Compound; Symmetry; Theory; Density [g/cm³]; Energy above competing phases [meV/atom]; States at Fermi level [per eV per atom]
tetragonal AlNi4Mn2Mg; P4/mmm; DFT (r2SCAN); 6.61; 12; 0.51